First-principles data

Ba2Ag3InSb4 (space group P-4m2) / r2SCAN+rVV10 / energy above hull: 44 meV/atom / cohesive energy: 3.34 eV/atom / states at Fermi level: 0.22 per eV per atom / unenhanced Sommerfeld coefficient: 5.2 mJ/(mol K²) / density: 7.09 g/cm³ / formation energy with spin-orbit coupling: -0.567 eV/atom
hexagonal CuP2Zr6 (space group P-62m) / r2SCAN / energy above hull: 67 meV/atom / cohesive energy: 5.77 eV/atom / states at Fermi level: 0.90 per eV per atom / unenhanced Sommerfeld coefficient: 18.99 mJ/(mol K²) / density: 6.56 g/cm³
tetragonal CuMn4Ti5 (space group P4/mmm) / r2SCAN / energy above hull: 10 meV/atom / cohesive energy: 4.14 eV/atom / states at Fermi level: 0.93 per eV per atom / unenhanced Sommerfeld coefficient: 21.9 mJ/(mol K²) / density: 6.32 g/cm³
triclinic CoLa2 (space group P-1) / r2SCAN / energy above hull: 56 meV/atom / cohesive energy: 4.20 eV/atom / states at Fermi level: 0.65 per eV per atom / unenhanced Sommerfeld coefficient: 4.59 mJ/(mol K²) / density: 6.42 g/cm³
orthorhombic BaCa2IrO5 (space group Immm) / r2SCAN / energy above hull: 52 meV/atom / cohesive energy: 5.50 eV/atom / states at Fermi level: 0.21 per eV per atom / unenhanced Sommerfeld coefficient: 4.32 mJ/(mol K²) / density: 6.50 g/cm³ / formation energy with spin-orbit coupling: -2.451 eV/atom
tetragonal Hf5Si4Ta (space group P4/m) / r2SCAN / energy above hull: 5 meV/atom / cohesive energy: 6.68 eV/atom / states at Fermi level: 0.52 per eV per atom / unenhanced Sommerfeld coefficient: 12.2 mJ/(mol K²) / density: 11.25 g/cm³ / formation energy with spin-orbit coupling: -0.840 eV/atom
SrMgAuGa2 (space group Imm2) / r2SCAN / energy above hull: 27 meV/atom / cohesive energy: 3.10 eV/atom / states at Fermi level: 0.40 per eV per atom / unenhanced Sommerfeld coefficient: 4.75 mJ/(mol K²) / density: 6.74 g/cm³ / formation energy with spin-orbit coupling: -0.589 eV/atom
triclinic Ca13Pd2 (space group P-1) / r2SCAN / energy above hull: 15 meV/atom / cohesive energy: 2.56 eV/atom / states at Fermi level: 0.93 per eV per atom / unenhanced Sommerfeld coefficient: 32.9 mJ/(mol K²) / density: 2.09 g/cm³